DFT results

## NiPt2 in Immm
DFT (r2SCAN) results
ΔE_hull: 55 meV per atom
energy of cohesion: 5.41 eV per atom
density of states at the Fermi energy: 1.03 per eV per atom
Sommerfeld parameter γ from the bare DOS at EF: 7.32 mJ/(mol K²)
volumetric mass density: 17.78 g/cm3
spin-orbit-corrected formation energy per atom: -0.062 eV per atom

## CaPt3O4 in Pm-3n
DFT (r2SCAN) results
ΔE_hull: 27 meV per atom
energy of cohesion: 5.05 eV per atom
density of states at the Fermi energy: 0.13 per eV per atom
Sommerfeld parameter γ from the bare DOS at EF: 2.40 mJ/(mol K²)
volumetric mass density: 11.71 g/cm3
spin-orbit-corrected formation energy per atom: -1.230 eV per atom

## LaMnNi4 in P-6m2
DFT (r2SCAN) results
ΔE_hull: 47 meV per atom
energy of cohesion: 4.52 eV per atom
density of states at the Fermi energy: 0.75 per eV per atom
Sommerfeld parameter γ from the bare DOS at EF: 10.56 mJ/(mol K²)
volumetric mass density: 8.06 g/cm3

## BaCa5Mg4 in P4/mmm
DFT (r2SCAN) results
ΔE_hull: 28 meV per atom
energy of cohesion: 1.98 eV per atom
density of states at the Fermi energy: 0.87 per eV per atom
Sommerfeld parameter γ from the bare DOS at EF: 20.4 mJ/(mol K²)
volumetric mass density: 2.02 g/cm3

## Y4CuTeSe2 in P2/m
r²SCAN+rVV10 results
ΔE_hull: 67 meV per atom
energy of cohesion: 5.12 eV per atom
density of states at the Fermi energy: 0.57 per eV per atom
Sommerfeld parameter γ from the bare DOS at EF: 10.80 mJ/(mol K²)
volumetric mass density: 5.85 g/cm3
spin-orbit-corrected formation energy per atom: -1.441 eV per atom

## CaBi4Cu3O12 in Im-3
DFT (r2SCAN) results
ΔE_hull: 123 meV per atom
energy of cohesion: 3.99 eV per atom
density of states at the Fermi energy: 0.10 per eV per atom
Sommerfeld parameter γ from the bare DOS at EF: 5.0 mJ/(mol K²)
volumetric mass density: 7.90 g/cm3
spin-orbit-corrected formation energy per atom: -1.044 eV per atom

## Y2MnCo in R3m
r²SCAN+rVV10 results
ΔE_hull: 147 meV per atom
energy of cohesion: 4.25 eV per atom
density of states at the Fermi energy: 0.48 per eV per atom
Sommerfeld parameter γ from the bare DOS at EF: 4.56 mJ/(mol K²)
volumetric mass density: 5.21 g/cm3

## Ca2ZnIn in P4/mmm
DFT (r2SCAN) results
ΔE_hull: 33 meV per atom
energy of cohesion: 2.42 eV per atom
density of states at the Fermi energy: 0.40 per eV per atom
Sommerfeld parameter γ from the bare DOS at EF: 3.80 mJ/(mol K²)
volumetric mass density: 4.07 g/cm3

## DyGa3 in R-3m
DFT (r2SCAN) results
ΔE_hull: 10 meV per atom
density of states at the Fermi energy: 0.27 per eV per atom
Sommerfeld parameter γ from the bare DOS at EF: 2.52 mJ/(mol K²)
volumetric mass density: 8.17 g/cm3

## Tl3CoCl6 in Cmc21
r²SCAN+U+rVV10 results
ΔE_hull: 124 meV per atom
density of states at the Fermi energy: 0.46 per eV per atom
Sommerfeld parameter γ from the bare DOS at EF: 10.8 mJ/(mol K²)
volumetric mass density: 4.98 g/cm3
spin-orbit-corrected formation energy per atom: -0.923 eV per atom

## Ba2MgAl3Ge4 in P-4m2
DFT (r2SCAN) results
ΔE_hull: 73 meV per atom
energy of cohesion: 3.64 eV per atom
density of states at the Fermi energy: 0.27 per eV per atom
Sommerfeld parameter γ from the bare DOS at EF: 6.5 mJ/(mol K²)
volumetric mass density: 4.76 g/cm3

## Tb2Ir3Ge5 in Ibam
DFT (r2SCAN) results
remark: 4f levels left out
ΔE_hull: 0.0 meV per atom
density of states at the Fermi energy: 0.34 per eV per atom
Sommerfeld parameter γ from the bare DOS at EF: 8.0 mJ/(mol K²)
volumetric mass density: 11.64 g/cm3
spin-orbit-corrected formation energy per atom: -0.789 eV per atom

## Ca3Mg7Pt4 in C2/m
DFT (r2SCAN) results
ΔE_hull: 33 meV per atom
energy of cohesion: 3.64 eV per atom
density of states at the Fermi energy: 0.38 per eV per atom
Sommerfeld parameter γ from the bare DOS at EF: 12.6 mJ/(mol K²)
volumetric mass density: 5.94 g/cm3
spin-orbit-corrected formation energy per atom: -0.686 eV per atom

## Ca8In3 in P-1
DFT (r2SCAN) results
ΔE_hull: 0.0 meV per atom
energy of cohesion: 2.59 eV per atom
density of states at the Fermi energy: 0.32 per eV per atom
Sommerfeld parameter γ from the bare DOS at EF: 8.2 mJ/(mol K²)
volumetric mass density: 3.01 g/cm3

## Y6Ge2SbTe3 in C2/m
r²SCAN+rVV10 results
ΔE_hull: 0.0 meV per atom
energy of cohesion: 5.19 eV per atom
density of states at the Fermi energy: 0.20 per eV per atom
Sommerfeld parameter γ from the bare DOS at EF: 5.6 mJ/(mol K²)
volumetric mass density: 5.83 g/cm3
spin-orbit-corrected formation energy per atom: -1.478 eV per atom

## RhIrAsO6 in P-31c
DFT (r2SCAN) results
ΔE_hull: 81 meV per atom
energy of cohesion: 4.59 eV per atom
density of states at the Fermi energy: 0.35 per eV per atom
Sommerfeld parameter γ from the bare DOS at EF: 7.47 mJ/(mol K²)
volumetric mass density: 8.51 g/cm3
spin-orbit-corrected formation energy per atom: -1.000 eV per atom

## La2RuIr3Ge4 in P-4m2
DFT (r2SCAN) results
ΔE_hull: 14 meV per atom
energy of cohesion: 5.94 eV per atom
density of states at the Fermi energy: 0.48 per eV per atom
Sommerfeld parameter γ from the bare DOS at EF: 11.3 mJ/(mol K²)
volumetric mass density: 11.07 g/cm3
spin-orbit-corrected formation energy per atom: -0.828 eV per atom

## TaNb3Cr8 in P3m1
DFT (r2SCAN) results
ΔE_hull: 145 meV per atom
energy of cohesion: 4.45 eV per atom
density of states at the Fermi energy: 0.86 per eV per atom
Sommerfeld parameter γ from the bare DOS at EF: 24.5 mJ/(mol K²)
volumetric mass density: 8.80 g/cm3
spin-orbit-corrected formation energy per atom: 0.141 eV per atom

## TaMn in Pm-3m
DFT (r2SCAN) results
ΔE_hull: 0.0 meV per atom
energy of cohesion: 5.72 eV per atom
density of states at the Fermi energy: 0.22 per eV per atom
Sommerfeld parameter γ from the bare DOS at EF: 1.02 mJ/(mol K²)
volumetric mass density: 13.87 g/cm3
spin-orbit-corrected formation energy per atom: -0.145 eV per atom

## CuRu2(P2O7)2 in P-1
DFT (r2SCAN) results
ΔE_hull: 18 meV per atom
energy of cohesion: 5.16 eV per atom
density of states at the Fermi energy: 0.18 per eV per atom
Sommerfeld parameter γ from the bare DOS at EF: 8.8 mJ/(mol K²)
volumetric mass density: 4.02 g/cm3

## Sc13Co2 in P-1
DFT (r2SCAN) results
ΔE_hull: 71 meV per atom
energy of cohesion: 4.13 eV per atom
density of states at the Fermi energy: 0.93 per eV per atom
Sommerfeld parameter γ from the bare DOS at EF: 32.9 mJ/(mol K²)
volumetric mass density: 3.39 g/cm3

## Ce4N2Te2S in C2/m
DFT (r2SCAN) results
ΔE_hull: 0.0 meV per atom
energy of cohesion: 5.64 eV per atom
density of states at the Fermi energy: 0.76 per eV per atom
Sommerfeld parameter γ from the bare DOS at EF: 16.20 mJ/(mol K²)
volumetric mass density: 6.37 g/cm3
spin-orbit-corrected formation energy per atom: -1.968 eV per atom

## Sc5IrPt2In2 in P4/mbm
DFT (r2SCAN) results
ΔE_hull: 87 meV per atom
energy of cohesion: 5.26 eV per atom
density of states at the Fermi energy: 0.63 per eV per atom
Sommerfeld parameter γ from the bare DOS at EF: 14.8 mJ/(mol K²)
volumetric mass density: 8.40 g/cm3
spin-orbit-corrected formation energy per atom: -0.908 eV per atom

## YCoGa3 in Pnma
DFT (r2SCAN) results
ΔE_hull: 35 meV per atom
energy of cohesion: 3.98 eV per atom
density of states at the Fermi energy: 0.43 per eV per atom
Sommerfeld parameter γ from the bare DOS at EF: 5.05 mJ/(mol K²)
volumetric mass density: 6.93 g/cm3

## Th2Ni4ZnSi3 in P-4m2
DFT (r2SCAN) results
ΔE_hull: 0.0 meV per atom
energy of cohesion: 5.36 eV per atom
density of states at the Fermi energy: 0.65 per eV per atom
Sommerfeld parameter γ from the bare DOS at EF: 15.3 mJ/(mol K²)
volumetric mass density: 8.91 g/cm3
spin-orbit-corrected formation energy per atom: -0.764 eV per atom

## Ba2RhIr in R3m
r²SCAN+rVV10 results
ΔE_hull: 37 meV per atom
energy of cohesion: 4.67 eV per atom
density of states at the Fermi energy: 0.79 per eV per atom
Sommerfeld parameter γ from the bare DOS at EF: 7.48 mJ/(mol K²)
volumetric mass density: 6.68 g/cm3
spin-orbit-corrected formation energy per atom: -0.199 eV per atom

## Pt2Ag2B in P4/mbm
DFT (r2SCAN) results
ΔE_hull: 0.0 meV per atom
energy of cohesion: 4.85 eV per atom
density of states at the Fermi energy: 0.13 per eV per atom
Sommerfeld parameter γ from the bare DOS at EF: 1.55 mJ/(mol K²)
volumetric mass density: 13.37 g/cm3
spin-orbit-corrected formation energy per atom: -0.169 eV per atom

## ScIn2F6 in P-1
DFT (r2SCAN) results
ΔE_hull: 57 meV per atom
energy of cohesion: 4.65 eV per atom
density of states at the Fermi energy: 0.06 per eV per atom
Sommerfeld parameter γ from the bare DOS at EF: 1.17 mJ/(mol K²)
volumetric mass density: 4.61 g/cm3

## V4Cr3Ru2 in P-3m1
DFT (r2SCAN) results
ΔE_hull: 49 meV per atom
energy of cohesion: 4.84 eV per atom
density of states at the Fermi energy: 0.34 per eV per atom
Sommerfeld parameter γ from the bare DOS at EF: 7.20 mJ/(mol K²)
volumetric mass density: 7.86 g/cm3

## Li2Mn2As2H in I4/mmm
DFT (r2SCAN) results
ΔE_hull: 62 meV per atom
energy of cohesion: 3.08 eV per atom
density of states at the Fermi energy: 0.26 per eV per atom
Sommerfeld parameter γ from the bare DOS at EF: 4.27 mJ/(mol K²)
volumetric mass density: 4.48 g/cm3

## ZrPd2Cu in Pmmn
DFT (r2SCAN) results
ΔE_hull: 24 meV per atom
energy of cohesion: 5.06 eV per atom
density of states at the Fermi energy: 0.37 per eV per atom
Sommerfeld parameter γ from the bare DOS at EF: 3.52 mJ/(mol K²)
volumetric mass density: 9.82 g/cm3

## ReOF3 in P4_2/mnm
r²SCAN+rVV10 results
ΔE_hull: 25 meV per atom
energy of cohesion: 4.87 eV per atom
density of states at the Fermi energy: 0.25 per eV per atom
Sommerfeld parameter γ from the bare DOS at EF: 2.90 mJ/(mol K²)
volumetric mass density: 7.02 g/cm3
spin-orbit-corrected formation energy per atom: -2.158 eV per atom